Within r2SCAN+rVV10, a Pt (111)/lithiophosphate-type Li$_3$PO$_4$ (110) stack (remark: this method failed a lab check: a work of adhesion's change between two substrates) is found to have a work of separation of 0.660 J/m², a work of adhesion (at most twice the metal's surface energy) of 0.662 J/m² and a contact angle of 133 degrees. Within r2SCAN+rVV10, Pnma Na2S5(110) on Pna21 BiInO3(100) is found to have a work of separation of 0.62 J/m², a shortest distance across of 2.24 Å and an interface dipole of -0.87 eV. SnO (001) [P4/nmm] covered by AgAuF$_4$ (100) [I4/mcm] was studied in r2SCAN+rVV10, where its work of separation equals 1.74 J/m², its shortest distance across equals 2.00 Å and its interface dipole equals 2.51 eV. P42/mnm MgF2(110) on P42/mnm SnO2(100) was studied in r2SCAN+rVV10, where its work of separation equals 0.767 J/m², its shortest distance across equals 1.96 Å and its interface dipole equals -0.0607 eV. Within r2SCAN+rVV10, I4/mcm Fe2B(101) on Pmn21 Cu3PSe4(110) (remark: this method failed a lab check: work of separation) is found to have a work of separation of 1.77 J/m². Within r2SCAN+rVV10, Pm-3m PrCd(100) on P63/m Si3N4(10-10) (remark: this method failed a lab check: work of separation) is found to have a work of separation of 3.01 J/m². Within r2SCAN+rVV10, P63/mmc PtSb(10-10) on P6/mmm YSi2(10-11) is found to have a work of separation of 1.33 J/m², a shortest distance across of 2.32 Å and a contact potential of 0.452 eV. Within r2SCAN+rVV10, PtS (100) [P4$_2$/mmc] covered by V$_2$MoO$_8$ (010) [Cmm2] is found to have a work of separation of 1.24 J/m² and a shortest distance across of 2.01 Å. Within r2SCAN+rVV10, PrOCl (001) [P4/nmm] covered by LaOCl (001) [P4/nmm] is found to have a work of separation of 0.776 J/m², a shortest distance across of 3.14 Å and an interface dipole of -0.112 eV. Within r2SCAN+rVV10, Be$_2$C (111) [Fm$\bar{3}$m] covered by Sc$_2$O$_2$S (0001) [P6$_3$/mmc] is found to have a work of separation of 0.531 J/m², a shortest distance across of 1.75 Å and an interface dipole of -0.438 eV. a Co (0001)/α-MoB-type MoB (112) stack was studied in r2SCAN+rVV10 (remark: this method failed its lab check), where its work of separation equals 4.40 J/m², its work of adhesion (at most twice the metal's surface energy) equals 4.40 J/m² and its contact angle equals 43 degrees. KI (110) [Fm$\bar{3}$m] covered by BaO (100) [Fm$\bar{3}$m], coincidence cell 2 was studied in r2SCAN+rVV10, where its work of separation equals 0.289 J/m², its shortest distance across equals 2.88 Å and its interface dipole equals -0.500 eV. Within r2SCAN+rVV10, Pm-3m SrTl(110) on F-43m InSb(110) (remark: this method failed a lab check: work of separation) is found to have a work of separation of 1.06 J/m². Within r2SCAN+rVV10, NaO (10$\bar{1}$0) [P$\bar{6}$2m] covered by Cu (110) [Fm$\bar{3}$m] (remark: this method failed a lab check: work of separation) is found to have a work of separation of 1.59 J/m². P4/ncc Sr3SiO5(101) on Fm-3m HfO2(111) was studied in r2SCAN+rVV10, where its work of separation equals 1.75 J/m², its shortest distance across equals 1.98 Å and its interface dipole equals -1.63 eV. Within r2SCAN+rVV10, a Re (0001)/tugarinovite-type WO$_2$ (111) stack is found to have a work of separation of 2.85 J/m², a work of adhesion (at most twice the metal's surface energy) of 2.85 J/m², a contact angle of 96 degrees and a spacing of 2.05 Å. Al$_2$O$_3$ (11$\bar{2}$3) [R$\bar{3}$c] covered by Ar (100) [Fm$\bar{3}$m], coincidence cell 2 was studied in r2SCAN+rVV10, where its work of separation equals 0.234 J/m², its shortest distance across equals 2.61 Å and its interface dipole equals -0.803 eV. BAs (111)B [F$\bar{4}$3m] covered by BeS (111)A [F$\bar{4}$3m], coincidence cell 4 was studied in r2SCAN+rVV10, where its work of separation equals 2.85 J/m² and its shortest distance across equals 2.06 Å. CdP$_2$ (100) [Pna2$_1$] covered by WS$_2$ (0001) [P6$_3$/mmc] was studied in r2SCAN+rVV10, where its work of separation equals 0.35 J/m², its shortest distance across equals 2.89 Å and its interface dipole equals -0.09 eV. Fm-3m Pt(111) on Fd-3m PrMg2(111), fit 3 was studied in r2SCAN+rVV10, where its work of separation equals 4.18 J/m², its shortest distance across equals 2.58 Å and its contact potential equals 2.53 eV. GeS (100) [Pnma] covered by MoSe$_2$ (0001) [P6$_3$/mmc] was studied in r2SCAN+rVV10, where its work of separation equals 0.398 J/m², its shortest distance across equals 3.42 Å and its interface dipole equals 0.00569 eV. Within r2SCAN+rVV10, NbAs (103) [I4$_1$md] covered by Na (110) [Im$\bar{3}$m], coincidence cell 2 is found to have a work of separation of 1.17 J/m², a shortest distance across of 2.88 Å and a contact potential of -2.00 eV. Within r2SCAN+rVV10, BeO (0001)A [P6$_3$mc] covered by Mg$_2$PN$_3$ (100) [Cmc2$_1$] is found to have a work of separation of 1.67 J/m², a shortest distance across of 1.63 Å and an interface dipole of -0.07 eV. Sr$_2$TiO$_4$ (001) [I4/mmm] covered by VN (100) [Fm$\bar{3}$m] was studied in r2SCAN+rVV10 (remark: this method failed a lab check: work of separation), where its work of separation equals 0.84 J/m². Ta(110) on Sr-ended SrHfO3(101) (orthorhombic perovskite structure) was studied in r2SCAN+rVV10 (remark: this method failed a lab check: a work of adhesion's change between two substrates), where its work of separation equals 1.42 J/m², its work of adhesion (at most twice the metal's surface energy) equals 1.42 J/m² and its contact angle equals 120 degrees. a TiAl (101)/FeB-type TiB (101) stack was studied in r2SCAN+rVV10, where its work of separation equals 3.69 J/m², its work of adhesion (at most twice the metal's surface energy) equals 3.69 J/m², its contact angle equals 37 degrees and its spacing equals 1.68 Å. Within r2SCAN+rVV10, BaCu$_2$O$_2$ (112) [I4$_1$/amd] covered by Ta$_2$Si (101) [I4/mcm] (remark: this method failed a lab check: work of separation) is found to have a work of separation of 2.75 J/m². NbFeSb (100) [F$\bar{4}$3m] covered by MoN (10$\bar{1}$0) [P6$_3$mc] was studied in r2SCAN+rVV10 (remark: this method failed a lab check: work of separation), where its work of separation equals 3.00 J/m². FeB (210) [Pnma] covered by ZrPtGe (100) [Pnma] was studied in r2SCAN+rVV10, where its work of separation equals 3.93 J/m², its shortest distance across equals 2.25 Å and its contact potential equals -1.59 eV. Within r2SCAN+rVV10, a Tl (0001)/anti-rutile-type Ti$_2$N (101) stack is found to have a work of separation of 1.92 J/m², a work of adhesion (at most twice the metal's surface energy) of 0.94 J/m², a contact angle of 0 degrees and a spacing of 2.09 Å. a CuZn (110)/TiO$_2$ (001) (anatase type) stack was studied in r2SCAN+rVV10 (remark: this method failed a lab check: a work of adhesion's change between two substrates), where its work of separation equals 0.860 J/m², its work of adhesion (at most twice the metal's surface energy) equals 0.865 J/m² and its contact angle equals 118 degrees. Within r2SCAN+rVV10, a TiN (001)/B-terminated aluminium diboride-type AlB$_2$ (0001) stack (remark: this method failed its lab check) is found to have a work of separation of 2.41 J/m² and a work of adhesion (at most twice the metal's surface energy) of 2.41 J/m².